F<sub>4</sub>HK<sub>5</sub> (R-3m, rhombohedral); DFT-r2SCAN; principal EFG component V<sub>zz</sub> at the H site 0.021 ×10²¹ V/m²; EFG asymmetry parameter η at the H site 0.00; magnitude of the H quadrupole coupling constant 0.0015 MHz; highest zero-field quadrupole resonance frequency of the H nuclei 0.0011 MHz
C<sub>8</sub>H<sub>14</sub>N<sub>4</sub>NiO<sub>8</sub> (C2/c, monoclinic); r²SCAN+rVV10; theoretical electronic band gap 3.33 eV
SrCuSb (P63/mmc), holes; r²SCAN+SOC (remark: The undoped crystal's own electrons and holes change the coefficient by 10 μV/K or more up to 10¹⁹ per cm³ at 300 K, up to 10¹⁹ at 600 K and up to 10²⁰ at 900 K, and the second set's often at heavier doping and lower temperature too. Those values hang on the overlap, and on giving electrons and holes the same relaxation time. r2SCAN can close a real gap. HSE06 gives these bands a gap of 0.23 eV); thermoelectric power (TEP) at 600 K with doping of 1e+18 per cubic centimetre 9 μV K⁻¹; thermoelectric power (TEP) at 600 K with doping of 1e+19 per cubic centimetre 23 μV K⁻¹; thermoelectric power (TEP) at 600 K with doping of 1e+20 per cubic centimetre 78 μV K⁻¹
AgMg<sub>3</sub>Rh<sub>2</sub> (P4/mmm, tetragonal); DFT-r2SCAN; nearest-neighbour bond length d(Mg–Rh) 2.64 Å; nearest-neighbour bond length d(Mg–Ag) 2.85 Å
AsSe<sub>2</sub> (C2, monoclinic); r²SCAN+D4; cell volume per atom 27.0 Å^3/atom
Bi<sub>10</sub>O<sub>24</sub>Se<sub>3</sub> (C2, monoclinic), Zr replacing Bi (Zr<sub>Bi</sub>), Wyckoff 4c, x = 0.08, y = 0.5, z = 0.59, at equilibrium with the competing phases the host would decompose into; r²SCAN with HSE06 band edges; charge-state +1 formation energy (E<sub>F</sub> at the VB maximum) -0.76 eV; charge-state 0 formation energy (E<sub>F</sub> at the VB maximum) 1.87 eV; charge-state -1 formation energy (E<sub>F</sub> at the VB maximum) 3.29 eV
BaCu<sub>2</sub>Zn<sub>5</sub> (Immm, orthorhombic); DFT-r2SCAN; C11 74.0 GPa; C12 47.9 GPa; C13 27.8 GPa; C22 111 GPa; C23 29.8 GPa; C33 61.8 GPa
La<sub>2</sub>MnS<sub>6</sub>Zr (P2<sub>1</sub>/c, monoclinic); r²SCAN and HSE06; centre of the most intense infrared absorption band 126 cm⁻¹; intensity of the strongest IR band 954 km/mol; sum of IR intensities 7338 km/mol; ω<sub>LO</sub>,max 363 cm⁻¹
Al<sub>2</sub>As<sub>2</sub>In<sub>3</sub>Sb<sub>3</sub> (Cm, monoclinic), ε<sub>biax</sub> = +2% in the (001) plane; DFT-HSE06; cell volume per atom 30.5 Å^3/atom
perovskite GdO<sub>3</sub>Sc; DFT-r2SCAN; electron effective mass along b 4.5 m_0; m<sub>e</sub>*[100] 4.8 m_0; electron effective mass along the c axis 7.8 m_0
Y5As4Te (Immm); r²SCAN+rVV10 (remark: metallic, and in good metals electrons carry most of the heat); ratio of bulk modulus to shear modulus 1.46; longitudinal wave speed c<sub>L</sub> 5.19 km/s; transverse speed of sound 3.10 km/s; average elastic wave velocity v<sub>m</sub> 3.43 km/s; T<sub>Debye</sub> 348 K; lower limit of lattice thermal conductivity 0.74 W m-1 K-1
Zr4CoAg (P4/mcc); DFT-r2SCAN; nearest-neighbour bond length d(Zr–Co) 2.69 Å; first-neighbor distance r(Ag–Ag) 2.73 Å
K0.5Na0.5Ta0.5Sb0.5O3/LaAlO3 on LSAT(001); a dielectric-dependent hybrid+SOC (remark: this method failed a lab check: barrier for electrons); E<sub>c</sub>(second layer) - E<sub>c</sub>(first layer) 0.634 eV
GeO<sub>6</sub>S<sub>2</sub> (P2<sub>1</sub>/c, monoclinic), N replacing O (N<sub>O</sub>), 4e position (0.28, 0.17, 0.97), grown under conditions most conducive to this defect; r²SCAN with HSE06 band edges; charge-state +1 formation energy (E<sub>F</sub> at the VB maximum) 1.91 eV; charge-state 0 formation energy (E<sub>F</sub> at the VB maximum) 2.98 eV; charge-state -1 formation energy (E<sub>F</sub> at the VB maximum) 5.99 eV
MoS<sub>2</sub>(0001) (P6<sub>3</sub>/mmc) covered by TaSb<sub>2</sub>(10-1) (C2/m); r²SCAN+rVV10; shortest interfacial contact distance 3.19 Å; interface dipole barrier -0.19 eV
AsCSb<sub>2</sub>Zr<sub>4</sub> (P-3m1, trigonal); DFT-r2SCAN; Re(ε) at 633 nm 3.0; dielectric loss factor ε″ at 633 nm wavelength 24